Ca2MnZnSb2F2 (Pccm) by r2SCAN → cell volume (Z = 2) 319.0 Å³, volume per atom 19.94 Å³
trigonal ReWSSe3 (P3m1) by LDA → cell volume (Z = 1) 112.3 Å³, volume per atom 18.72 Å³
MnFeSe2 (P-4m2) by rev-vdW-DF2 → cell volume (Z = 1) 72.41 Å³
orthorhombic C3Si7 (Imm2) by r2SCAN → cell volume 286.3 Å³, number of atoms in the cell 20
alpha-bismuth sesquioxide by revPBE → cell volume 366.0 Å³, number of formula units Z 4
cubic neodymium rhodium carbide NdRh3C (Pm-3m) by revPBE → cell volume (Z = 1) 76.41 Å³
fluorite-type mercury difluoride by rVV10 → cell volume (Z = 4) 178.4 Å³
CoCu2Al3 (P4/mmm) by PET-OMat-S (machine-learned potential) → cell volume 75.94 Å³, number of formula units Z 1
Cu2MgSiTe4 (I-4) by PBEsol → cell volume 435.2 Å³, number of formula units Z 2
TaBe2C2 (P-3m1) by r2SCAN → cell volume (Z = 1) 42.75 Å³
triclinic C20H8NiS12 (P-1) by r2SCAN+rVV10 → cell volume 569.5 Å³, number of atoms in the cell 41, volume per atom 13.89 Å³
tetragonal zirconium diarsenide (P4/nmm) by r2SCAN → cell volume (6 atoms) 115.7 Å³, volume per atom 19.28 Å³
orthorhombic strontium gallium sulfide (Fddd) by rev-vdW-DF2 → cell volume 5251 Å³, number of formula units Z 32, volume per atom 23.44 Å³
magnetoplumbite-type Co12SrO19 by r2SCAN → cell volume 595.2 Å³, number of formula units Z 2
YAl2 (Fd-3m) by r2SCAN → cell volume (Z = 8) 483.8 Å³
hexagonal CuSc2GeN4 (P-6m2) by PET-OMAD-S (machine-learned potential) → cell volume (Z = 1) 96.10 Å³